{"formula": "HfTcRuSb", "sg": "F-43m", "xc": "r2SCAN", "cell volume V (16 atoms) [Å³]": 264.2}
{"formula": "AlIn3S6", "sg": "Cm, monoclinic", "xc": "r²SCAN+D4", "cell volume V [Å³]": 451.9, "number of formula units Z": 2, "volume per atom [Å³]": 22.59}